DFT results

monoclinic NH4Gd(C2O4)2·H2O in P2/c / r²SCAN+rVV10 / isochoric heat capacity (50 K) 50 J/(mol K) / isochoric heat capacity (100 K) 122 J/(mol K) / isochoric heat capacity (200 K) 214 J/(mol K) / isochoric heat capacity (298 K) 269 J/(mol K) / isochoric heat capacity (600 K) 368 J/(mol K) / isochoric heat capacity (1000 K) 433 J/(mol K)
rhombohedral Ba8 Pt3 Rh1 in R-3m / r²SCAN+rVV10 / energy above hull 2 meV/atom / cohesive energy 4.05 eV/atom / states at Fermi level 0.46 per eV per atom / unenhanced Sommerfeld coefficient 13.0 mJ/(mol K²) / density 5.68 g/cm³ / formation energy with spin-orbit coupling -0.507 eV/atom
La2RhIrGe4 in Amm2 / r2SCAN / energy above hull 1 meV/atom / cohesive energy 5.41 eV/atom / states at Fermi level 0.45 per eV per atom / unenhanced Sommerfeld coefficient 8.40 mJ/(mol K²) / density 8.63 g/cm³ / formation energy with spin-orbit coupling -0.910 eV/atom
MgNi2P in Pnma / r2SCAN / isochoric heat capacity (50 K) 14.8 J/(mol K) / isochoric heat capacity (100 K) 46.0 J/(mol K) / isochoric heat capacity (200 K) 78.0 J/(mol K) / isochoric heat capacity (298 K) 88.8 J/(mol K) / isochoric heat capacity (600 K) 96.8 J/(mol K) / isochoric heat capacity (1000 K) 98.8 J/(mol K)